CdNpI6 (P-31m) by r2SCAN+rVV10 => atomization energy per atom 2.82 eV per atom, density 5.58 g/cm^3, ΔEf with SOC -0.935 eV per atom